DFT results

## Cs2NaInF6 (Fm-3m)
HSE06 hybrid DFT results
computed band gap: 7.8 eV

## rhombohedral ThCdAsN (R-3m)
HSE06+D3 results
volume: 20 Å³/atom

## trigonal zinc silicon nitride (P3m1)
PET-OMat-S (machine-learned potential) results
volume: 11 Å³/atom

## triclinic In₂(BF₄)F (P-1)
r2SCAN with independent particles and HSE06's gap, at 589 nm results
birefringence at 589 nm, if that lies below the direct gap: 1.112
refractive index at 589 nm, if that lies below the direct gap: 2.22

## Cu2IBr (I-42d)
HSE06 hybrid DFT results
computed band gap: 2.5 eV

## orthorhombic cesium monosilicide (Cmcm)
r2SCAN meta-GGA results
energy of formation: 0.0 eV/atom

## Al2BP2O8(PO4) (I-4)
r2SCAN meta-GGA results
energy of formation: -2.7 eV/atom

## rhombohedral ZnNi₂Co₂O₅ (R-3m)
r2SCAN+U fit to orders, mean field results
mean-field Néel temperature by the fit to orders: 369 K